Cs2Ni3Se4 (Fmmm) (at 300 K) was studied in r2SCAN+rVV10, where its median group velocity v_g of the heat carriers in the direction of maximum thermal conductivity equals 1.4 km s⁻¹ and its median relaxation time τ of the heat carriers in the direction of maximum thermal conductivity equals 11 ps.
Within r2SCAN+rVV10, PtGe2Te2S2 (C2/m) (at 300 K) is found to have a median group velocity v_g of the heat carriers in the direction of maximum thermal conductivity of 1.6 km s⁻¹ and a median relaxation time τ of the heat carriers in the direction of maximum thermal conductivity of 31 ps.